LaNiIrO6 (space group P312) / r2SCAN+U / mean Bader charge (La): 2.29 e / mean Bader charge (Ni): 1.49 e / mean Bader charge (Ir): 2.29 e / mean Bader charge (O): -1.01 e
SrCa3Pd8 (space group R3m) / r2SCAN meta-GGA / permittivity at 633 nm (ε1): -8.4 / permittivity at 633 nm (ε2): 19
CoAl5 (space group P-3m1, No. 164), (11-20)-oriented surface, 8.4-Å-thick slab / r2SCAN meta-GGA (remark: doubtful) / work function: 4.04 eV
I-copper tungsten sulfide (space group I-42m, No. 121), native sulfur interstitial (S_i) / r2SCAN+rVV10 with HSE06 band edges / unpaired electrons (charge +1): 1 / unpaired electrons (charge 0): 0.00 / unpaired electrons (charge -1): 1
ThIrGa (space group P-62m, No. 189) / r2SCAN meta-GGA / shear modulus: 48.6 GPa / Young's modulus: 131 GPa / Poisson ratio: 0.35 / density: 13.3 g/cm³ / hydrostatic bulk modulus: 138 GPa / universal anisotropy index: 0.11
bilayer with HfS2 on top of WSSe / r2SCAN+rVV10 with HSE06 band edges (remark: this method failed a lab check: barrier for holes) / hole barrier from the lower sheet into the upper: 1.62 eV
Tl2Au2P2Se6 (space group C2/m, No. 12) / r2SCAN+rVV10 / elastic constant (C44): 2.5 GPa / elastic constant (C55): 13.2 GPa / elastic constant (C66): 11.6 GPa / elastic constant (C15): 0.0 GPa / elastic constant (C25): 2.7 GPa / elastic constant (C35): -21.8 GPa
C10H8N2O8 (space group P21/c, No. 14) / r2SCAN+rVV10 / mean electron effective mass: 1.60 m_e
Hf2V3Mn (space group R-3m, No. 166) / HISS / lowest optical phonon at the zone centre (negative if imaginary): 152.6 cm⁻¹
C14H8Cl2 (space group P-1, No. 2) / r2SCAN+rVV10 / bulk over shear modulus: 2.39 / longitudinal sound speed: 3.50 km/s / transverse sound speed: 1.82 km/s / mean sound speed: 2.03 km/s / Debye temperature: 277 K / minimum lattice thermal conductivity: 0.83 W/(m K)
rhombohedral lanthanum chromite, at a temperature of 300 K / r2SCAN+U / lattice thermal conductivity: 3.8 W/(m K) / isotopically pure lattice thermal conductivity: 3.8 W/(m K) / lattice thermal conductivity in 100 nm grains: 3.4 W/(m K) / lattice thermal diffusivity: 1.4 mm²/s / isochoric heat capacity: 2.77 MJ/(m³ K) / heat capacity weighted anharmonic linewidth percent of frequency: 2.7; vs measured: LaCrO3 (perovskite, Pnma): thermal conductivity = 0.04 W/(cm K)
P-4m2 Si3Ge(112) [diamond structure (110)] on I41/amd HfSiO4(101) / r2SCAN+rVV10 / work of separation: 0.929 J/m² / shortest distance across: 1.73 Å / interface dipole: 1.17 eV
Y2VAsO8 (space group I-4m2, No. 119) / r2SCAN meta-GGA / volume: 13.2 Å³/atom
LaAuSTe (space group R-3m, No. 166), atomically thin sheet, 1 ML / rVV10 / cleavage energy: 0.40 J/m2
CdZn4Se5 (space group I-4), temperature: 900, bands: hse06, carriers: electrons, doping: 19 / strained cells' stresses (r2SCAN) / longitudinal modulus, as AMSET was given it: 97 GPa
Ag2Al2GeO6 (space group C2/m, No. 12) / r2SCAN meta-GGA / energy above hull: 50 meV/atom / cohesive energy: 5.11 eV/atom / density: 5.56 g/cm³
scandium pyrogermanate (space group Fd-3m, No. 227) / r2SCAN meta-GGA / bulk modulus: 235 GPa
CrV2(PO4)3 (space group C2/c, No. 15) / r2SCAN+U shifted to the HSE06 gap / computed onset above band gap: 0.05 eV / onset of direct absorption at 10 per μm: 3.87 eV / direct absorption at 589 nm: 0.00 per μm / efficiency of an ideal solar cell 0.5 μm thick by direct absorption: 11.5 %
Co4Ga3Pb (space group R-3m) / r2SCAN meta-GGA / volume: 13.3 Å³/atom
Ti5Au (space group Cmmm, No. 65) / r2SCAN meta-GGA / states at Fermi level with spin-orbit coupling: 0.61 per eV per atom
LiSr3AuO6 (space group R-3c, No. 167) / HSE06 hybrid DFT / computed least direct gap: 3.83 eV / computed band gap with spin-orbit coupling: 3.80 eV / computed least direct gap with spin-orbit coupling: 3.85 eV
Rb2SiS3 (space group C2/m) / r2SCAN meta-GGA / net magnetic moment: 0.00 μB/atom
LaCu2O4 (space group C2/c) / Boltzmann equation in the hybrid HSE06 (remark: without scattering by spins) / ratio of the best direction's lattice thermal conductivity to the worst's at 300 K by the Boltzmann equation in HSE06: 1.34 / lattice thermal conductivity in its worst direction at 300 K by the Boltzmann equation in HSE06: 10.03 W/(m K) / mean lattice thermal conductivity at 300 K by the Boltzmann equation in HSE06: 11.41 W/(m K)
LaSiP3 (space group P21/c, No. 14), oxygen replacing phosphorus (OP), Wyckoff 4e, x = 0.32, y = 0.71, z = 0.74 / r2SCAN with HSE06 band edges (remark: further charges may be stable) / transition level above valence band (+1/-1): 1.17 eV / transition level below conduction band (+1/-1): 0.10 eV